First-principles data

ReSi/Si (001) stack, with segregated Mg by r2SCAN → γ_int 1.35 J/m2
SrThAsP [I4_1md] by r2SCAN+rVV10 → formation energy per atom -1.58 eV per atom
strontium cadmium antimonide Sr2CdSb2 [Cmc2_1], (1 0 0) facet, 7.1 Å thick film by HSE06 → ⟨dNN⟩ 3.003 Å, slab thickness d between the centres of the outermost atoms 5.363 Å, minimum interatomic distance 2.794 Å
strontium iron fluoride Sr2FeF7 [P2_1/c] by r2SCAN+U → valence-band hole effective mass at an angle of 6° to the reciprocal axis c* 32 m_e
Cu2BeGeS4 [I-42m] by r2SCAN shifted to the HSE06 gap → ordinary-ray index of refraction at a wavelength of 589 nm 2.87, refractive index nc at 589 nm 3.11
potassium nickel bromide KNiBr4 [P-1] by r2SCAN+U+rVV10 → net magnetic moment μ 0.17 μB per atom
Ni3IrSb8 [P2/m] by r2SCAN → N(EF) 0.35 per eV per atom
Zr4Ag4AlGa3 [Imm2] by PBEsol (remark: doubtful: it relaxed to a cell whose proportions differ from the given one's by over 8%) → density of states within about 0.4 eV of the Fermi energy 0.631 states/eV per atom, largest normal-mode wavenumber at the simulation cell's Brillouin-zone center 320.9 cm-1, ΔH_mix relative to ZrAgAl (P-6m2) and ZrAgGa (P-6m2) -0.583 meV per atom
Cs4PbO3 [P21] by r2SCAN+rVV10 → single-crystal elastic constant C11 38.9 GPa, single-crystal elastic constant C12 10.8 GPa, single-crystal elastic constant C13 19.2 GPa, single-crystal elastic constant C22 37.4 GPa, single-crystal elastic constant C23 14.1 GPa, single-crystal elastic constant C33 31.0 GPa
Zr4CO [P2/m] by r2SCAN → formation energy per atom -1.31 eV per atom
Mg2V2O7 [C2/c] by HSE06 → bulk modulus calculated with the HSE06 hybrid functional 68 GPa, modulus of rigidity from HSE06 37 GPa, Young's modulus calculated with HSE06 94 GPa
LuAg6O8Cl [Fm-3m] by r2SCAN → average Bader charge of Ag 1.05 e, average Bader charge of Lu 2.27 e, average Bader charge of Cl -0.76 e, average Bader charge of O -0.97 e